{"formula": "Co₇AgO₈", "sg": "R-3m", "xc": "DFT-PBE", "unit-cell volume (hexagonal axes, Z = 3) [Å³]": 468.4}
{"formula": "Mn2FeSi", "sg": "F-43m", "xc": "DFT-PBEsol", "remark": "not the ground state; doubtful", "unit cell volume (16 atoms) [Å³]": 169.3}
{"formula": "Au₂Tm", "sg": "I4/mmm", "xc": "SevenNet-l3i5 (machine-learned potential)", "cell volume V (6 atoms) [Å³]": 123.9}
{"formula": "IrMn₂Te", "sg": "P4/nmm", "xc": "DFT-r2SCAN", "unit cell volume (Z = 2) [Å³]": 163.2}
{"formula": "rock salt rubidium iodide", "sg": "Fm-3m", "xc": "DFT-r2SCAN", "unit cell volume (8 atoms) [Å³]": 405.2, "volume per atom [Å³]": 50.65}
{"formula": "Ga₂Mn", "sg": "P-1", "xc": "DFT-r2SCAN", "cell volume V [Å³]": 90.66, "number of atoms in the cell": 6, "volume per atom [Å³]": 15.11}
{"formula": "Mn₂Ta Laves phase", "xc": "OFR2", "volume of the unit cell (Z = 4) [Å³]": 155.4, "volume per atom [Å³]": 12.95}
{"formula": "carbon diselenide", "sg": "Pbcn", "xc": "HSE06+D3", "cell volume V [Å³]": 408.0, "number of formula units Z": 4}
{"formula": "RhAuO₂", "sg": "R-3m", "xc": "PET-OMAD-S (machine-learned potential)", "unit cell volume (hexagonal axes) [Å³]": 149.0, "number of formula units Z": 3, "volume per atom [Å³]": 12.41}
{"formula": "SnBr2", "sg": "Pnma", "xc": "rev-vdW-DF2", "unit cell volume [Å³]": 365.6, "number of formula units Z": 4, "volume per atom [Å³]": 30.46}
{"formula": "tungsten trisulfide", "sg": "P4/nmm", "xc": "DFT-PBE", "cell volume V (Z = 2) [Å³]": 264.3}
{"formula": "KIrSe2", "sg": "P-3m1", "xc": "GAM", "unit cell volume (4 atoms) [Å³]": 97.31}
{"formula": "GeSi11", "sg": "Cm", "xc": "Tersoff (force field)", "volume of the unit cell [Å³]": 485.6, "number of atoms in the cell": 24}
{"formula": "Ta₄ON", "sg": "I-4m2", "xc": "MS0", "unit cell volume [Å³]": 156.0, "number of formula units Z": 2}
{"formula": "C₁₁H₁₈O₃", "sg": "P2₁", "xc": "r²SCAN+rVV10", "cell volume V [Å³]": 518.4, "number of formula units Z": 2, "volume per atom [Å³]": 8.100}
{"formula": "Cr₃CaO₄", "sg": "Pm-3n", "xc": "DFT-r2SCAN", "cell volume V [Å³]": 180.2, "number of formula units Z": 2}
{"formula": "Zr₂AlNi₂N₅", "sg": "Pm", "xc": "DFT-r2SCAN", "cell volume (Z = 8) [Å³]": 1052}
{"formula": "GaRhZr₂", "sg": "P2₁/m", "xc": "DFT-r2SCAN", "conventional cell volume (Z = 2) [Å³]": 151.5}
{"formula": "PtGe₄", "sg": "P3₁21", "xc": "BEEF-vdW", "volume of the unit cell [Å³]": 286.1, "number of formula units Z": 3}
{"formula": "Mg3Ni4Pd2Sb3", "sg": "Imm2", "xc": "DFT-r2SCAN", "unit cell volume (24 atoms) [Å³]": 366.8, "volume per atom [Å³]": 15.28}
{"formula": "AuI2", "sg": "C2/m", "xc": "r²SCAN+D4", "cell volume V [Å³]": 446.2, "number of atoms in the cell": 12}
{"formula": "Fe₂Ta", "sg": "P6₃/mmc", "xc": "MS2", "unit cell volume (12 atoms) [Å³]": 153.1, "volume per atom [Å³]": 12.76}
{"formula": "YCu2", "sg": "Imma", "xc": "r²SCAN0", "unit cell volume (12 atoms) [Å³]": 215.5}
{"formula": "Nb₁₂Li₁₁O₃₆", "sg": "P1", "xc": "DFT-r2SCAN", "conventional cell volume (59 atoms) [Å³]": 637.8}